| Crystal | Space group | Theory | Remark | Result |
|---|---|---|---|---|
| a-Zn$_{0.77}$W$_{0.14}$Ga$_{0.09}$O$_{1.325}$ | - | r2SCAN+rVV10 | a learned potential made the glass | vibrational entropy S$_{vib}$ at room temperature 2.77 k_B per atom; zero-point energy 62.8 meV per atom |
| V3CoN | Cmcm | DFT-r2SCAN | - | E$_{hull}$ 74 meV per atom; E$_{coh}$ 5.35 eV atom⁻¹; D(E$_F$) 0.62 per eV per atom; unrenormalized Sommerfeld coefficient γ$_0$ 7.25 mJ/(mol K²); crystal density 6.78 g/cm³ |